Calculated properties

## ZnGaAlSe4 (zinc gallium aluminum selenide) (space group I-4)
r2SCAN results
root-mean-square displacement of Zn along one axis at 298 K: 0.112 Å
root-mean-square displacement of Ga along one axis at 298 K: 0.101 Å
root-mean-square displacement of Al along one axis at 298 K: 0.097 Å
root-mean-square displacement of Se along one axis at 298 K: 0.098 Å

## SrGa4O7 (strontium gallium oxide) (space group C2/c)
r2SCAN results
root-mean-square displacement of Sr along one axis at 298 K: 0.092 Å
root-mean-square displacement of Ga along one axis at 298 K: 0.079 Å
root-mean-square displacement of O along one axis at 298 K: 0.100 Å

## YSi3N5 (space group P212121)
r2SCAN results
root-mean-square displacement of Y along one axis at 298 K: 0.074 Å
root-mean-square displacement of Si along one axis at 298 K: 0.054 Å
root-mean-square displacement of N along one axis at 298 K: 0.073 Å

## ZnCoSnO4 (space group Imma)
r2SCAN+U results
root-mean-square displacement of Zn along one axis at 298 K: 0.076 Å
root-mean-square displacement of Co along one axis at 298 K: 0.071 Å
root-mean-square displacement of Sn along one axis at 298 K: 0.060 Å
root-mean-square displacement of O along one axis at 298 K: 0.073 Å

## CaRuO4 (calcium ruthenium oxide) (space group I41/amd)
r2SCAN results
root-mean-square displacement of Ca along one axis at 298 K: 0.104 Å
root-mean-square displacement of Ru along one axis at 298 K: 0.096 Å
root-mean-square displacement of O along one axis at 298 K: 0.133 Å

## OsPS (space group P21/c)
r2SCAN results
root-mean-square displacement of Os along one axis at 298 K: 0.043 Å
root-mean-square displacement of P along one axis at 298 K: 0.054 Å
root-mean-square displacement of S along one axis at 298 K: 0.053 Å

## MgMnHfSe4 (magnesium manganese hafnium selenide) (space group Imma)
r2SCAN results
root-mean-square displacement of Mg along one axis at 298 K: 0.116 Å
root-mean-square displacement of Mn along one axis at 298 K: 0.136 Å
root-mean-square displacement of Hf along one axis at 298 K: 0.110 Å
root-mean-square displacement of Se along one axis at 298 K: 0.105 Å

## Ca6N2Te3 (space group R-3c)
r2SCAN+rVV10 results
root-mean-square displacement of Ca along one axis at 298 K: 0.098 Å
root-mean-square displacement of N along one axis at 298 K: 0.088 Å
root-mean-square displacement of Te along one axis at 298 K: 0.093 Å

## RbNa5Be8O11 (space group P-1)
r2SCAN results
root-mean-square displacement of Rb along one axis at 298 K: 0.117 Å
root-mean-square displacement of Na along one axis at 298 K: 0.138 Å
root-mean-square displacement of Be along one axis at 298 K: 0.087 Å
root-mean-square displacement of O along one axis at 298 K: 0.094 Å

## Cs2Pd3Se4 (cesium palladium selenide) (space group Fmmm)
r2SCAN+rVV10 results
root-mean-square displacement of Cs along one axis at 298 K: 0.156 Å
root-mean-square displacement of Pd along one axis at 298 K: 0.130 Å
root-mean-square displacement of Se along one axis at 298 K: 0.137 Å

## Rb3Sn2(SO4)2Cl3 (space group C2/m)
r2SCAN results
root-mean-square displacement of Rb along one axis at 298 K: 0.164 Å
root-mean-square displacement of Sn along one axis at 298 K: 0.151 Å
root-mean-square displacement of S along one axis at 298 K: 0.127 Å
root-mean-square displacement of Cl along one axis at 298 K: 0.193 Å
root-mean-square displacement of O along one axis at 298 K: 0.158 Å

## Hg3BeTe4 (mercury beryllium telluride) (space group P-43m)
r2SCAN+rVV10 results
root-mean-square displacement of Hg along one axis at 298 K: 0.180 Å
root-mean-square displacement of Be along one axis at 298 K: 0.132 Å
root-mean-square displacement of Te along one axis at 298 K: 0.131 Å

## Sr3CaO4 (space group Cmmm)
r2SCAN results
root-mean-square displacement of Sr along one axis at 298 K: 0.074 Å
root-mean-square displacement of Ca along one axis at 298 K: 0.083 Å
root-mean-square displacement of O along one axis at 298 K: 0.087 Å

## Sr2Ru7O18 (strontium ruthenium oxide) (space group P-1)
r2SCAN results
root-mean-square displacement of Sr along one axis at 298 K: 0.109 Å
root-mean-square displacement of Ru along one axis at 298 K: 0.058 Å
root-mean-square displacement of O along one axis at 298 K: 0.078 Å

## Cr2ReO6 (space group P42/mnm)
r2SCAN+U results
root-mean-square displacement of Cr along one axis at 298 K: 0.052 Å
root-mean-square displacement of Re along one axis at 298 K: 0.046 Å
root-mean-square displacement of O along one axis at 298 K: 0.065 Å

## Gd2TiO5 (gadolinium titanium oxide) (space group Pnma)
r2SCAN results
root-mean-square displacement of Gd along one axis at 298 K: 0.065 Å
root-mean-square displacement of Ti along one axis at 298 K: 0.061 Å
root-mean-square displacement of O along one axis at 298 K: 0.081 Å

## Lu(SeO3)Cl (space group Pnma)
r2SCAN results
root-mean-square displacement of Lu along one axis at 298 K: 0.085 Å
root-mean-square displacement of Se along one axis at 298 K: 0.093 Å
root-mean-square displacement of Cl along one axis at 298 K: 0.139 Å
root-mean-square displacement of O along one axis at 298 K: 0.120 Å

## Ba2HfSe2S2 (space group I4/mmm)
r2SCAN+rVV10 results
root-mean-square displacement of Ba along one axis at 298 K: 0.109 Å
root-mean-square displacement of Hf along one axis at 298 K: 0.083 Å
root-mean-square displacement of Se along one axis at 298 K: 0.112 Å
root-mean-square displacement of S along one axis at 298 K: 0.108 Å

## Ca2ZnO3 (space group Cmc21)
r2SCAN results
root-mean-square displacement of Ca along one axis at 298 K: 0.087 Å
root-mean-square displacement of Zn along one axis at 298 K: 0.088 Å
root-mean-square displacement of O along one axis at 298 K: 0.092 Å

## PdO2 (space group P63mc)
r2SCAN+rVV10 results
root-mean-square displacement of Pd along one axis at 298 K: 0.067 Å
root-mean-square displacement of O along one axis at 298 K: 0.080 Å

## ThB4O8 (space group C2/c)
r2SCAN results
root-mean-square displacement of Th along one axis at 298 K: 0.059 Å
root-mean-square displacement of B along one axis at 298 K: 0.059 Å
root-mean-square displacement of O along one axis at 298 K: 0.065 Å

## SrCaZnAsP (space group Cmc21)
r2SCAN results
root-mean-square displacement of Sr along one axis at 298 K: 0.107 Å
root-mean-square displacement of Ca along one axis at 298 K: 0.094 Å
root-mean-square displacement of Zn along one axis at 298 K: 0.105 Å
root-mean-square displacement of As along one axis at 298 K: 0.094 Å
root-mean-square displacement of P along one axis at 298 K: 0.086 Å

## rock-salt SnAs
r2SCAN results
root-mean-square displacement of Sn along one axis at 298 K: 0.099 Å
root-mean-square displacement of As along one axis at 298 K: 0.090 Å

## Sr5Au2O8 (strontium gold oxide) (space group I4/mmm)
r2SCAN results
root-mean-square displacement of Sr along one axis at 298 K: 0.090 Å
root-mean-square displacement of Au along one axis at 298 K: 0.070 Å
root-mean-square displacement of O along one axis at 298 K: 0.091 Å

## OsCl4 (osmium chloride) (space group Cmmm)
r2SCAN+rVV10 results
root-mean-square displacement of Os along one axis at 298 K: 0.112 Å
root-mean-square displacement of Cl along one axis at 298 K: 0.143 Å

## Rb2S3 (rubidium sulfide) (space group Cmc21)
r2SCAN+rVV10 results
root-mean-square displacement of Rb along one axis at 298 K: 0.158 Å
root-mean-square displacement of S along one axis at 298 K: 0.150 Å

## KNaReH9 (potassium sodium rhenium hydride) (space group Pnma)
r2SCAN results
root-mean-square displacement of K along one axis at 298 K: 0.149 Å
root-mean-square displacement of Na along one axis at 298 K: 0.154 Å
root-mean-square displacement of Re along one axis at 298 K: 0.110 Å
root-mean-square displacement of H along one axis at 298 K: 0.197 Å

## Y2O2(O2) (space group C2/m)
r2SCAN results
root-mean-square displacement of Y along one axis at 298 K: 0.065 Å
root-mean-square displacement of O along one axis at 298 K: 0.078 Å

## chalcopyrite-ordered Ga2SbAs
r2SCAN+rVV10 results
root-mean-square displacement of Ga along one axis at 298 K: 0.100 Å
root-mean-square displacement of Sb along one axis at 298 K: 0.092 Å
root-mean-square displacement of As along one axis at 298 K: 0.090 Å

## SrYCuS3 (strontium yttrium copper sulfide) (space group P21/m)
r2SCAN results
root-mean-square displacement of Sr along one axis at 298 K: 0.096 Å
root-mean-square displacement of Y along one axis at 298 K: 0.082 Å
root-mean-square displacement of Cu along one axis at 298 K: 0.117 Å
root-mean-square displacement of S along one axis at 298 K: 0.089 Å

## La3PtO7 (lanthanum platinum oxide) (space group Cmcm)
r2SCAN results
root-mean-square displacement of La along one axis at 298 K: 0.088 Å
root-mean-square displacement of Pt along one axis at 298 K: 0.058 Å
root-mean-square displacement of O along one axis at 298 K: 0.100 Å

## Ca2Al2SiO7 (space group P21)
r2SCAN results
root-mean-square displacement of Ca along one axis at 298 K: 0.097 Å
root-mean-square displacement of Al along one axis at 298 K: 0.071 Å
root-mean-square displacement of Si along one axis at 298 K: 0.068 Å
root-mean-square displacement of O along one axis at 298 K: 0.094 Å